La2YAl (space group No. 63) | DFT (r2SCAN) | magnetic moment per formula unit 0.00 μB
WMo2VSe8 (space group P3m1) | HSE06+D3(BJ) (remark: another spin order may be lower) | magnetic moment per formula unit 1.00 μB
tetragonal PbSnF4 | DFT-PBEsol | magnetic moment 0.00 μB per formula unit
NdFeS3 (space group No. 221) | DFT (r2SCAN) (remark: another spin order may be lower) | net magnetic moment 6.73 μB per formula unit